First-principles data

Compound, Space group, Method, Remark, Result
Ni2HfSb, P63/mmc, DFT (r2SCAN), -, conventional cell volume 124.5 Å³; number of formula units Z 2
Ba2Pb2Sb2O, I4/mmm, DFT (r2SCAN), -, unit cell volume (14 atoms) 452.9 Å³; volume per atom 32.35 Å³
Ba2TiO4, P21/c, AM05, -, conventional cell volume 492.5 Å³; number of atoms in the cell 28
B1 aluminum nitride, -, PBE+D3, -, cell volume 66.63 Å³; number of atoms in the cell 8
BaCd2Sb2, P-3m1, HSEsol, -, cell volume (Z = 1) 157.2 Å³
K2Pt3Se4, Fmmm, vdW-DF3-opt2, doubtful: it relaxed to a cell whose proportions differ from the given one's by over 8%, unit cell volume 905.8 Å³; number of atoms in the cell 36
ZrNH, F-43m, rev-vdW-DF2, -, conventional cell volume (Z = 4) 125.0 Å³
rhombohedral barium titanate, -, DFT (PBEsol), -, "conventional cell volume (hexagonal axes, Z = 3) 192.8 Å³; volume per atom 12.85 Å³"
Sr18PdTi6Ge2O36, Fmmm, DFT (r2SCAN), -, conventional cell volume 3399 Å³; number of formula units Z 4; volume per atom 13.49 Å³
MnFe3C, Pm-3m, DFT (r2SCAN), -, volume of the unit cell 57.25 Å³; number of formula units Z 1; volume per atom 11.45 Å³
ordered Mg0.5Zn0.5As2, P2221, DFT (r2SCAN), -, unit-cell volume 544.8 Å³; number of atoms in the cell 24
Hf3TiTa4Si4, Amm2, DFT (r2SCAN), -, unit cell volume 418.7 Å³; number of formula units Z 2
Hf4Rh7Ga6, Im-3m, DFT (r2SCAN), -, volume of the unit cell (34 atoms) 536.2 Å³
ordered Ti0.8Zr0.2S2, P-3m1, rev-vdW-DF2, -, unit cell volume (15 atoms) 291.2 Å³
NbIr3Au2, P-3m1, DFT (r2SCAN), -, unit-cell volume (24 atoms) 377.0 Å³; volume per atom 15.71 Å³
Th7Zr3O20, P-1, DFT (r2SCAN), -, conventional cell volume 840.0 Å³; number of atoms in the cell 60; volume per atom 14.00 Å³
V2SiS, P-6m2, DFT (PBE), -, unit-cell volume (Z = 1) 53.72 Å³
InTe, F-43m, DFT (LDA), -, unit cell volume 326.1 Å³; number of formula units Z 4; volume per atom 40.76 Å³
Cd2Zn4S5Se, R3m, hybrid DFT (HSE06), -, cell volume (hexagonal axes) 801.7 Å³; number of atoms in the cell 36
ordered SnTe0.5Se0.5, P-6m2, BEEF-vdW, -, cell volume 127.7 Å³; number of atoms in the cell 4
In3GaAl2Sb6, Pmm2, DFT (PBEsol), -, unit-cell volume (Z = 1) 380.6 Å³
TaNbC2, P4/mmm, DFT (r2SCAN), -, conventional cell volume 44.76 Å³; number of formula units Z 1
Pb2CdBr6, P-31m, r²SCAN+rVV10, -, cell volume V (9 atoms) 300.7 Å³
PtZrSnSe6, P312, rev-vdW-DF2, -, cell volume 228.5 Å³; number of formula units Z 1
Mo2IrPt5, Amm2, DFT (PBEsol), -, unit-cell volume 238.0 Å³; number of atoms in the cell 16; volume per atom 14.88 Å³
ZnNiP, I4/mmm, DFT (PBEsol), -, unit cell volume (Z = 4) 153.9 Å³
UPt5Al2, I4/mmm, DFT (r2SCAN), -, unit cell volume 259.9 Å³; number of atoms in the cell 16
SnSi5, P3m1, DFT (PBEsol), -, volume of the unit cell (6 atoms) 133.5 Å³
Sr2CaCoS6, P21/c, DFT (r2SCAN), -, unit-cell volume (Z = 2) 443.0 Å³
YAlO3, P3m1, r²SCAN+rVV10, -, unit-cell volume 59.84 Å³; number of formula units Z 1; volume per atom 11.97 Å³
C40 NbSi2, P6422, PBE+rVV10L, -, unit cell volume 132.5 Å³; number of atoms in the cell 9
AgMnF3, Pm-3m, DFT (PBEsol), not the ground state, cell volume V 67.49 Å³; number of atoms in the cell 5